Computed values

hexagonal Ca₃Ni₄ (P6̄m2, No. 187) | r²SCAN (remark: the magnetic order is undecided) | net spin moment: 0.1 μ_B/atom
orthorhombic CoNiRh (Imm2, No. 44) | r²SCAN | mean ε2 over 800–2500 nm (interband only, no Drude term): 60
Nb7Cu (I4/mmm) | vdW-DF3-opt1 | volume per atom: 17 Å3/atom
Rb2PdTe2 (Immm) | r2SCAN+rVV10 | high-frequency edge of the phonon DOS: 202 1/cm | maximum ωLO(Γ): 202 1/cm | arithmetic mean of the phonon frequencies: 94 1/cm | equivalent Debye temperature for the first phonon frequency moment: 181 K | max. phononic bandgap width: 42 1/cm | zero-point energy: 17.5 meV per atom
L12 ZrPt3 (Pm-3m) | HSE06 + spin-orbit coupling | 300 K conductivity-to-relaxation-time ratio (undoped): 100 ×10¹⁸ per Ω m s | 600 K conductivity-to-relaxation-time ratio (undoped): 110 ×10¹⁸ per Ω m s | 900 K conductivity-to-relaxation-time ratio (undoped): 110 ×10¹⁸ per Ω m s
Mg4Te3S (Pmn21), interstitial S, in the growth that favours it most | r2SCAN+rVV10 with HSE06 band edges | formation energy with the Fermi level at midgap: 1.96 eV
telluronevskite (Bi₃TeSe₂) (P3̄m1, No. 164) | r2SCAN+rVV10 | mean Bi Bader volume: 28.7 Å^3 | mean Te Bader volume: 40.9 Å^3 | mean Se Bader volume: 31.4 Å^3
tetragonal Ca₄ZnGa (P4/mmm, No. 123) | r²SCAN | net spin moment: 0.1 μ_B/atom